At the DFT-r2SCAN level, Ba2Au5Zn5 (Amm2) shows an interband part of Im ε(ω) at a photon energy of 0.5 eV of 84, an interband part of Im ε(ω) at a photon energy of 0.75 eV of 59, an interband part of Im ε(ω) at a photon energy of 1 eV of 40, an interband part of Im ε(ω) at a photon energy of 1.25 eV of 33, an interband part of Im ε(ω) at a photon energy of 1.5 eV of 24 and an interband part of Im ε(ω) at a photon energy of 2 eV of 15. At the DFT-HSE06 level, MgCd6ZnSe8 (P-42m) shows a calculated max. energy gap near E_F of 1.828 eV and a calculated HOMO-LUMO gap of 1.828 eV.